Simulation summary

formula  symmetry  system  functional  DOS near E_F (about ±0.4 eV) [states/eV per atom]  spin polarization P close to the Fermi level [%]  maximum local spin moment [μB]
MnN2Se2  C2/m  parallel magnetic moments  rMS-RPBEl  0.218  -10.06  2.977